Calculations on IrNiSi4 (R-3m) with WC yield an electronic DOS in a window of about ±0.2 eV centered on the Fermi energy of 0.223 states/eV per atom.
With r²SCAN+rVV10, we obtain for α-bismuth a crystallographic density D$_{x}$ of 9.77 g/cm3, a signed distance to the hull of all other phases (positive above) of 0 meV per atom, an atomisation energy per atom of 2.55 eV per atom and a total DOS at the Fermi energy of 0.07 per eV per atom. Experimentally, Bi (R-3m) has a density of 9.747 g/cm³ (at STP) and a cohesive energy of 207 kJ/mol, or 2.15 eV per atom (atomisation energy).